DFT results

Compound  Symmetry  Functional  Remark  Total magnetic moment [μB per formula unit]
wolframite-type MgMoO4  -  r2SCAN+rVV10  -  0.00
LiCo2P5O15  Pc  r2SCAN+U  the magnetic order is undecided  0.00
HgF2  Fm-3m  r2SCAN+rVV10  -  0.00
MgZr(BO3)2  R-3  hybrid DFT (HSE06)  -  0.00
Ti4MnAu3  P4/mmm  DFT (PBEsol)  doubtful; another spin order may be lower  0.65
CsIn(SeO3)Br2  P-1  hybrid DFT (HSE06)  -  0.00
Al31Sn  Pm-3m  DFT (r2SCAN)  -  0.00
Ti4NiCd4  I4/mmm  DFT (r2SCAN)  -  6.6
FeCoNi  I4mm  DFT (r2SCAN)  -  5.55
Y2MgRu2  P4/mbm  DFT (r2SCAN)  -  0.29
Re2Pt2SnSb  R3m  DFT (PBEsol)  another spin order may be lower  2.17
CoNiO3  R-3  PBEsol+SOC  -  1.00
Mn4Si  R-3m  DFT (r2SCAN)  -  0.00
zinc-blende GaP  F-43m  r2SCAN+rVV10  -  0.00
CoNb2O6  P42/mnm  DFT (r2SCAN)  other calculations of this phase find no net moment  3.00
SnNiPF  P4/mmm  DFT (PBE)  another spin order may be lower  0.78
Cs3Pd4Sn2  P-6  r2SCAN+rVV10  -  0.00
MgSbF6  R-3  DFT (r2SCAN)  -  0.00
Ho2OsGe2  C2/m  DFT (r2SCAN)  4f moments left out  0.00
Ti2V7Ag3Cd4  P4/mmm  DFT (PBEsol)  -  0.00
Sr2CuCrO3S  P4/nmm  DFT (r2SCAN)  -  0.00
Cr2NbTe6  P-31m  r2SCAN+rVV10  not the ground state  5.48
Mn5Co6Si  Immm  DFT (r2SCAN)  -  21.0
PbHgF3  P-3m1  hybrid DFT (HSE06)  -  0.00
B2 LuPd  -  DFT (PBEsol)  -  0.00
Na6HgC48  P-3m1  DFT (r2SCAN)  -  0.00
RbSbV2O7  P2/c  DFT (r2SCAN)  another spin order may be lower  1.99
Hf2Zr2TiC4N  C2/m  DFT (r2SCAN)  -  0.00
Ba4Ir6O19  I23  DFT (r2SCAN)  -  0.00
LaCrAs2  P4/nmm  DFT (PBE)  -  0.00
Ba2Sr2La2Cu6O13  Fmm2  DFT (r2SCAN)  -  0.00
PbBiO2I  P4/mmm  r2SCAN+rVV10  -  0.00